MgCaGe3 [Pmn21, orthorhombic] by PET-OMAD-S (machine-learned potential) -> unit cell volume (10 atoms) 241.6 Å³
VF2Cl2 [P2/c, monoclinic] by rVV10 -> unit cell volume 189.7 Å³, number of formula units Z 2
AuLiK3O4 [C2/c, monoclinic] by r2SCAN -> unit-cell volume (36 atoms) 587.2 Å³
RbBr3 [P-1] by r2SCAN -> cell volume V 339.2 Å³, number of atoms in the cell 8
Lu4Ca3Sr2O11 [C2/m, monoclinic] by r2SCAN -> volume of the conventional unit cell 563.2 Å³, number of formula units Z 2, volume per atom 14.08 Å³
K2NiF4-type rubidium tetrafluorozincate by r2SCANh -> cell volume (14 atoms) 232.0 Å³
PtCo2Fe [Cm, monoclinic] by SevenNet-l3i5 (machine-learned potential) -> cell volume V 296.2 Å³, number of formula units Z 6
α-uranium disilicide by r2SCAN -> unit cell volume (12 atoms) 224.4 Å³
BeCuLiS2 [Fdd2, orthorhombic] by r2SCANh -> volume of the conventional unit cell (Z = 8) 611.2 Å³
SnIn5Ag3Au3Pd3 [R3, rhombohedral] by HSE06 -> unit cell volume (hexagonal axes) 906.0 Å³, number of formula units Z 3
FeTeS [P21/c] by PBE -> volume of the unit cell (12 atoms) 207.6 Å³
BaSbI [Cmcm, orthorhombic] by r2SCAN+rVV10 -> cell volume V 488.0 Å³, number of formula units Z 4
Zn2PbSeTe2 [Cm, monoclinic] by r2SCAN -> conventional cell volume (24 atoms) 739.4 Å³, volume per atom 30.81 Å³
Al2CuNi [P4/mmm, tetragonal] by PBEsol -> volume of the unit cell (4 atoms) 48.95 Å³
zeta-Fe2N-type ditungsten carbide by r2SCAN -> volume of the conventional unit cell 149.3 Å³, number of formula units Z 4
Cs2Sb2SeTe3 [P1] by MS0 -> unit cell volume (8 atoms) 381.6 Å³
K2AuAs [Cmcm] by r2SCAN -> unit cell volume 471.2 Å³, number of formula units Z 4, volume per atom 29.45 Å³
YMgTlCl6 [P312, trigonal] by r2SCAN -> cell volume 273.6 Å³, number of formula units Z 1
Na2H [P-3m1, trigonal] by r2SCAN -> conventional cell volume 62.99 Å³, number of formula units Z 1
rocksaline WMgN2 by HSE06 -> unit cell volume (Z = 2) 76.67 Å³, volume per atom 9.584 Å³
VP4O12 [C2/c, monoclinic] by r2SCAN+U -> cell volume (Z = 4) 869.7 Å³
CoGeF4 [Pmn21, orthorhombic] by CHGNet 0.3.0 (machine-learned potential) (remark: doubtful: it relaxed to a cell whose proportions differ from the given one's by over 8%) -> unit cell volume (12 atoms) 182.0 Å³
ordered Cd0.5Hg0.5Se [P3m1, trigonal] by PBEsol -> unit cell volume 114.3 Å³, number of atoms in the cell 4
SnZn4GeSi2As8 [P1, triclinic] by r2SCAN -> unit-cell volume 365.7 Å³, number of formula units Z 1
Rh2Ti [Cmmm, orthorhombic] by PBEsol -> unit cell volume (Z = 4) 167.9 Å³
MgTe [P63/mmc] by LDA -> unit cell volume 122.0 Å³, number of formula units Z 2
NiSi3P4 [I-42m, tetragonal] by MACE-MPA-0 (machine-learned potential) -> cell volume 277.6 Å³, number of atoms in the cell 16, volume per atom 17.35 Å³
Mo5Ge2Si3 [P4/mmm, tetragonal] by rev-vdW-DF2 -> unit-cell volume 145.3 Å³, number of formula units Z 1, volume per atom 14.53 Å³
2H-silver gallium oxide by PET-OMAD-S (machine-learned potential) -> cell volume 95.44 Å³, number of formula units Z 2, volume per atom 11.93 Å³
IrTa2B2 [Immm, orthorhombic] by r2SCAN -> cell volume V (Z = 2) 119.3 Å³
GaZnLi [P63/mmc, hexagonal] by r2SCAN -> cell volume V (Z = 2) 93.06 Å³
Pt2NiFe [P-1, triclinic] by PET-OMat-S (machine-learned potential) -> volume of the unit cell (Z = 2) 106.0 Å³